r²SCAN predicts that interstitial Be (Be_i) in orthorhombic Zr3RuO (Cmcm, no. 63) has a binding energy E_b of one inserted Be atom of -1.87 eV, a volume occupied by a single inserted Be atom of 10.8 Å³ and a change in total magnetic moment of the cell on adding one Be atom of 0.00 μ_B.